Q: What does DFT (r2SCAN) give for TiSn7O16 (Immm)?
A: The vibrational free energy F<sub>vib</sub> at T = 50 K is 71 meV atom⁻¹, the vibrational free energy F<sub>vib</sub> at T = 100 K is 70 meV atom⁻¹, the vibrational free energy F<sub>vib</sub> at T = 200 K is 63 meV atom⁻¹, the vibrational free energy F<sub>vib</sub> at T = 298 K is 48 meV atom⁻¹, the vibrational free energy F<sub>vib</sub> at T = 600 K is -31 meV atom⁻¹ and the vibrational free energy F<sub>vib</sub> at T = 1000 K is -191 meV atom⁻¹.

Q: What does DFT (r2SCAN) give for tetragonal In<sub>2</sub>Zn<sub>5</sub>S<sub>8</sub> (No. 119)?
A: The vibrational free energy F<sub>vib</sub> at T = 50 K is 38 meV atom⁻¹, the vibrational free energy F<sub>vib</sub> at T = 100 K is 34 meV atom⁻¹, the vibrational free energy F<sub>vib</sub> at T = 200 K is 17 meV atom⁻¹, the vibrational free energy F<sub>vib</sub> at T = 298 K is -10 meV atom⁻¹, the vibrational free energy F<sub>vib</sub> at T = 600 K is -135 meV atom⁻¹ and the vibrational free energy F<sub>vib</sub> at T = 1000 K is -359 meV atom⁻¹.

Task: estimate the r2SCAN+rVV10 result for orthorhombic Ag<sub>4</sub>CsCl<sub>7</sub> (No. 71).
Answer: vibrational free energy F<sub>vib</sub> at T = 50 K 20 meV atom⁻¹, vibrational free energy F<sub>vib</sub> at T = 100 K 13 meV atom⁻¹, vibrational free energy F<sub>vib</sub> at T = 200 K -15 meV atom⁻¹, vibrational free energy F<sub>vib</sub> at T = 298 K -55 meV atom⁻¹, vibrational free energy F<sub>vib</sub> at T = 600 K -221 meV atom⁻¹ and vibrational free energy F<sub>vib</sub> at T = 1000 K -502 meV atom⁻¹

Q: What does DFT (r2SCAN) give for orthorhombic HgNaPO<sub>4</sub> (No. 63)?
A: The vibrational free energy F<sub>vib</sub> at T = 50 K is 75 meV atom⁻¹, the vibrational free energy F<sub>vib</sub> at T = 100 K is 72 meV atom⁻¹, the vibrational free energy F<sub>vib</sub> at T = 200 K is 59 meV atom⁻¹, the vibrational free energy F<sub>vib</sub> at T = 298 K is 39 meV atom⁻¹, the vibrational free energy F<sub>vib</sub> at T = 600 K is -56 meV atom⁻¹ and the vibrational free energy F<sub>vib</sub> at T = 1000 K is -235 meV atom⁻¹.

Q: What does DFT (r2SCAN) give for rhombohedral W<sub>2</sub>Ag<sub>3</sub>Na<sub>3</sub>O<sub>6</sub>F<sub>6</sub> (No. 148)?
A: The vibrational free energy F<sub>vib</sub> at T = 50 K is 50 meV atom⁻¹, the vibrational free energy F<sub>vib</sub> at T = 100 K is 46 meV atom⁻¹, the vibrational free energy F<sub>vib</sub> at T = 200 K is 29 meV atom⁻¹, the vibrational free energy F<sub>vib</sub> at T = 298 K is 3 meV atom⁻¹, the vibrational free energy F<sub>vib</sub> at T = 600 K is -115 meV atom⁻¹ and the vibrational free energy F<sub>vib</sub> at T = 1000 K is -329 meV atom⁻¹.

Task: estimate the DFT (r2SCAN) result for Na2Zn(SO4)2·4H2O (P21/c).
Answer: vibrational free energy F<sub>vib</sub> at T = 50 K 157 meV atom⁻¹, vibrational free energy F<sub>vib</sub> at T = 100 K 156 meV atom⁻¹, vibrational free energy F<sub>vib</sub> at T = 200 K 148 meV atom⁻¹, vibrational free energy F<sub>vib</sub> at T = 298 K 135 meV atom⁻¹, vibrational free energy F<sub>vib</sub> at T = 600 K 68 meV atom⁻¹ and vibrational free energy F<sub>vib</sub> at T = 1000 K -66 meV atom⁻¹

Task: estimate the r2SCAN+U result for Sr2YMn3O8 (P4/mmm).
Answer: vibrational free energy F<sub>vib</sub> at T = 50 K 56 meV atom⁻¹, vibrational free energy F<sub>vib</sub> at T = 100 K 54 meV atom⁻¹, vibrational free energy F<sub>vib</sub> at T = 200 K 44 meV atom⁻¹, vibrational free energy F<sub>vib</sub> at T = 298 K 26 meV atom⁻¹, vibrational free energy F<sub>vib</sub> at T = 600 K -68 meV atom⁻¹ and vibrational free energy F<sub>vib</sub> at T = 1000 K -250 meV atom⁻¹

Task: estimate the DFT (r2SCAN) result for pyrite-type SnN<sub>2</sub>.
Answer: vibrational free energy F<sub>vib</sub> at T = 50 K 84 meV atom⁻¹, vibrational free energy F<sub>vib</sub> at T = 100 K 83 meV atom⁻¹, vibrational free energy F<sub>vib</sub> at T = 200 K 77 meV atom⁻¹, vibrational free energy F<sub>vib</sub> at T = 298 K 64 meV atom⁻¹, vibrational free energy F<sub>vib</sub> at T = 600 K -5 meV atom⁻¹ and vibrational free energy F<sub>vib</sub> at T = 1000 K -150 meV atom⁻¹

Task: estimate the DFT (r2SCAN) result for tetragonal AgBaSF (No. 129).
Answer: vibrational free energy F<sub>vib</sub> at T = 50 K 26 meV atom⁻¹, vibrational free energy F<sub>vib</sub> at T = 100 K 21 meV atom⁻¹, vibrational free energy F<sub>vib</sub> at T = 200 K -3 meV atom⁻¹, vibrational free energy F<sub>vib</sub> at T = 298 K -38 meV atom⁻¹, vibrational free energy F<sub>vib</sub> at T = 600 K -188 meV atom⁻¹ and vibrational free energy F<sub>vib</sub> at T = 1000 K -446 meV atom⁻¹

Task: estimate the DFT (r2SCAN) result for rhombohedral LiSr<sub>3</sub>Be<sub>3</sub>B<sub>3</sub>O<sub>9</sub>F<sub>4</sub> (No. 160).
Answer: vibrational free energy F<sub>vib</sub> at T = 50 K 93 meV atom⁻¹, vibrational free energy F<sub>vib</sub> at T = 100 K 91 meV atom⁻¹, vibrational free energy F<sub>vib</sub> at T = 200 K 83 meV atom⁻¹, vibrational free energy F<sub>vib</sub> at T = 298 K 69 meV atom⁻¹, vibrational free energy F<sub>vib</sub> at T = 600 K -5 meV atom⁻¹ and vibrational free energy F<sub>vib</sub> at T = 1000 K -155 meV atom⁻¹

Q: What does DFT (r2SCAN) give for CaZr(BO3)2 (R-3)?
A: The vibrational free energy F<sub>vib</sub> at T = 50 K is 96 meV atom⁻¹, the vibrational free energy F<sub>vib</sub> at T = 100 K is 95 meV atom⁻¹, the vibrational free energy F<sub>vib</sub> at T = 200 K is 88 meV atom⁻¹, the vibrational free energy F<sub>vib</sub> at T = 298 K is 75 meV atom⁻¹, the vibrational free energy F<sub>vib</sub> at T = 600 K is 4 meV atom⁻¹ and the vibrational free energy F<sub>vib</sub> at T = 1000 K is -140 meV atom⁻¹.

Task: estimate the r2SCAN+rVV10 result for tetragonal InAgGeSe<sub>4</sub> (No. 82).
Answer: vibrational free energy F<sub>vib</sub> at T = 50 K 25 meV atom⁻¹, vibrational free energy F<sub>vib</sub> at T = 100 K 18 meV atom⁻¹, vibrational free energy F<sub>vib</sub> at T = 200 K -8 meV atom⁻¹, vibrational free energy F<sub>vib</sub> at T = 298 K -45 meV atom⁻¹, vibrational free energy F<sub>vib</sub> at T = 600 K -202 meV atom⁻¹ and vibrational free energy F<sub>vib</sub> at T = 1000 K -469 meV atom⁻¹

Q: What does r2SCAN+U give for O3-CoNaO<sub>2</sub>?
A: The vibrational free energy F<sub>vib</sub> at T = 50 K is 75 meV atom⁻¹, the vibrational free energy F<sub>vib</sub> at T = 100 K is 75 meV atom⁻¹, the vibrational free energy F<sub>vib</sub> at T = 200 K is 69 meV atom⁻¹, the vibrational free energy F<sub>vib</sub> at T = 298 K is 58 meV atom⁻¹, the vibrational free energy F<sub>vib</sub> at T = 600 K is -12 meV atom⁻¹ and the vibrational free energy F<sub>vib</sub> at T = 1000 K is -159 meV atom⁻¹.

Q: What does r2SCAN+U+rVV10 give for hexagonal Fe<sub>2</sub>Fr<sub>3</sub>Cl<sub>9</sub> (No. 194)?
A: The vibrational free energy F<sub>vib</sub> at T = 50 K is 25 meV atom⁻¹, the vibrational free energy F<sub>vib</sub> at T = 100 K is 18 meV atom⁻¹, the vibrational free energy F<sub>vib</sub> at T = 200 K is -9 meV atom⁻¹, the vibrational free energy F<sub>vib</sub> at T = 298 K is -46 meV atom⁻¹, the vibrational free energy F<sub>vib</sub> at T = 600 K is -204 meV atom⁻¹ and the vibrational free energy F<sub>vib</sub> at T = 1000 K is -473 meV atom⁻¹.

Q: What does r2SCAN+rVV10 give for beta-CdO<sub>2</sub>H<sub>2</sub>?
A: The vibrational free energy F<sub>vib</sub> at T = 50 K is 151 meV atom⁻¹, the vibrational free energy F<sub>vib</sub> at T = 100 K is 149 meV atom⁻¹, the vibrational free energy F<sub>vib</sub> at T = 200 K is 140 meV atom⁻¹, the vibrational free energy F<sub>vib</sub> at T = 298 K is 125 meV atom⁻¹, the vibrational free energy F<sub>vib</sub> at T = 600 K is 46 meV atom⁻¹ and the vibrational free energy F<sub>vib</sub> at T = 1000 K is -106 meV atom⁻¹.

Q: What does DFT (r2SCAN) give for orthorhombic Co<sub>2</sub>TaB<sub>4</sub> (No. 71)?
A: The vibrational free energy F<sub>vib</sub> at T = 50 K is 83 meV atom⁻¹, the vibrational free energy F<sub>vib</sub> at T = 100 K is 82 meV atom⁻¹, the vibrational free energy F<sub>vib</sub> at T = 200 K is 76 meV atom⁻¹, the vibrational free energy F<sub>vib</sub> at T = 298 K is 65 meV atom⁻¹, the vibrational free energy F<sub>vib</sub> at T = 600 K is -4 meV atom⁻¹ and the vibrational free energy F<sub>vib</sub> at T = 1000 K is -149 meV atom⁻¹.

Q: What does DFT (r2SCAN) give for monoclinic Sc<sub>3</sub>LaS<sub>6</sub> (No. 11)?
A: The vibrational free energy F<sub>vib</sub> at T = 50 K is 39 meV atom⁻¹, the vibrational free energy F<sub>vib</sub> at T = 100 K is 37 meV atom⁻¹, the vibrational free energy F<sub>vib</sub> at T = 200 K is 23 meV atom⁻¹, the vibrational free energy F<sub>vib</sub> at T = 298 K is -1 meV atom⁻¹, the vibrational free energy F<sub>vib</sub> at T = 600 K is -115 meV atom⁻¹ and the vibrational free energy F<sub>vib</sub> at T = 1000 K is -327 meV atom⁻¹.

Task: estimate the DFT (r2SCAN) result for monoclinic Fe<sub>4</sub>Mn<sub>8</sub>Y (No. 8).
Answer: vibrational free energy F<sub>vib</sub> at T = 50 K 34 meV atom⁻¹, vibrational free energy F<sub>vib</sub> at T = 100 K 32 meV atom⁻¹, vibrational free energy F<sub>vib</sub> at T = 200 K 16 meV atom⁻¹, vibrational free energy F<sub>vib</sub> at T = 298 K -10 meV atom⁻¹, vibrational free energy F<sub>vib</sub> at T = 600 K -132 meV atom⁻¹ and vibrational free energy F<sub>vib</sub> at T = 1000 K -354 meV atom⁻¹

Q: What does r2SCAN+rVV10 give for Ba3MnS5 (I4/mcm)?
A: The vibrational free energy F<sub>vib</sub> at T = 50 K is 29 meV atom⁻¹, the vibrational free energy F<sub>vib</sub> at T = 100 K is 24 meV atom⁻¹, the vibrational free energy F<sub>vib</sub> at T = 200 K is 2 meV atom⁻¹, the vibrational free energy F<sub>vib</sub> at T = 298 K is -32 meV atom⁻¹, the vibrational free energy F<sub>vib</sub> at T = 600 K is -177 meV atom⁻¹ and the vibrational free energy F<sub>vib</sub> at T = 1000 K is -429 meV atom⁻¹.

Q: What does DFT (r2SCAN) give for Sc5Si3 (P63/mcm)?
A: The vibrational free energy F<sub>vib</sub> at T = 50 K is 41 meV atom⁻¹, the vibrational free energy F<sub>vib</sub> at T = 100 K is 39 meV atom⁻¹, the vibrational free energy F<sub>vib</sub> at T = 200 K is 26 meV atom⁻¹, the vibrational free energy F<sub>vib</sub> at T = 298 K is 4 meV atom⁻¹, the vibrational free energy F<sub>vib</sub> at T = 600 K is -107 meV atom⁻¹ and the vibrational free energy F<sub>vib</sub> at T = 1000 K is -312 meV atom⁻¹.

Task: estimate the r2SCAN+rVV10 result for orthorhombic AlGaS<sub>3</sub> (No. 36).
Answer: vibrational free energy F<sub>vib</sub> at T = 50 K 47 meV atom⁻¹, vibrational free energy F<sub>vib</sub> at T = 100 K 45 meV atom⁻¹, vibrational free energy F<sub>vib</sub> at T = 200 K 33 meV atom⁻¹, vibrational free energy F<sub>vib</sub> at T = 298 K 12 meV atom⁻¹, vibrational free energy F<sub>vib</sub> at T = 600 K -93 meV atom⁻¹ and vibrational free energy F<sub>vib</sub> at T = 1000 K -291 meV atom⁻¹